Computed values

We ran r²SCAN+U shifted to the HSE06 gap on rubidium zinc cobalt fluoride (Rb2ZnCoF6) in #225 and found that its optical absorption edge at 10 μm⁻¹ (direct transitions only) is 7.36 eV, its optical absorption coefficient for vertical transitions at a wavelength of 589 nm is 0.00 per μm and its maximum theoretical PV efficiency for a 0.5-micrometer-thick absorber (direct absorption only) is 0.0 %.

We ran DFT (r2SCAN) on Ni3As2Se2 in C2/m and found that its real permittivity ε′ at 633 nm is -7.3 and its imaginary dielectric function ε2(633 nm) is 20.

When calcium rhodium oxide (CaRhO) in #131 is calculated with DFT (r2SCAN), the computed electronic band gap is 0.0 eV.

We ran DFT (r2SCAN) on Mg3Pd2Zn4 intermetallic in #12 and found that its Im ε_inter at ħω = 0.5 eV is 69, its Im ε_inter at ħω = 0.75 eV is 43, its Im ε_inter at ħω = 1 eV is 38, its Im ε_inter at ħω = 1.25 eV is 35, its Im ε_inter at ħω = 1.5 eV is 29 and its Im ε_inter at ħω = 2 eV is 16.

When Ca4HoO10B3 in #8 is calculated with DFT (r2SCAN), the optical permittivity ε_opt is 3.03, the ionic dielectric constant ε_ion is 7.14, the real part of the refractive index is 1.74, the Δn is 0.038, the normal-incidence reflectivity from ε∞ is 0.073 and the electronic polarisability is 21.3 Å³ per formula unit.

We ran DFT (r2SCAN) on the (Va_O + Ti_Mg) complex in magnesium oxide (MgO) in #225 and found that its (2+/3+) thermodynamic transition level above the valence band edge is 1.78 eV, its (+/2+) thermodynamic transition level above the valence band edge is 2.62 eV, its (0/+) thermodynamic transition level above the valence band edge is 3.84 eV and its acceptor ionization energy (-/0) is 5.40 eV.

We ran PBE0 on the (Va_O + Va_Ge) complex in tetragonal GeO2 (remark: v_Ge–v_O can rearrange into a lower defect) and found that its (2-/-) thermodynamic transition level above the valence band edge is 1.95 eV.

We ran r²SCAN+rVV10 on C14H28CdN2O12S2 in #2 and found that its n-type DOS effective mass is 2.0 m_0, its conduction band effective density of states Nc at 300 K is 6.9e+19 cm^-3, its energy distance from the lowest conduction band to the next is 0.16 eV, its hole effective mass mp* is 4.1 m_0, its density of states effective mass of holes is 6.9 m_0 and its effective density of states in the valence band at 300 K is 4.5e+20 cm^-3.

We ran DFT (r2SCAN) on V3RuRh6 intermetallic in #11 and found that its free-carrier plasma frequency is 2.99 eV, its rms electron group velocity at EF is 2.53 ×10⁵ m/s, its ρ0λ product is 15.8 ×10⁻¹⁶ Ω m², its ωp,min is 2.55 eV, its maximum Drude plasma frequency is 3.46 eV and its ρλ product along the best axis is 12.3 ×10⁻¹⁶ Ω m².

We ran hybrid DFT (HSE06) on KZnB3H12 in #146 and found that its computed electronic band gap is 7.5 eV.

We ran DFT (r2SCAN) on Pd15AuBi4 intermetallic in #123 and found that its formation energy per atom is -0.2 eV/atom.

We ran DFT (r2SCAN) on Ga3AsS3 in Cm and found that its conduction-band effective mass is 0.20 m_0.